{"compound": "Sr₂Pt₃LiSb₄", "space_group": "P4̄m2", "method": "PBEsol", "conventional cell volume (10 atoms) [Å³]": 230.7, "volume per atom [Å³]": 23.07}
{"compound": "Ag₂SiS₃", "space_group": "Cmc2₁", "method": "PBEsol", "volume of the unit cell [Å³]": 492.4, "number of atoms in the cell": 24}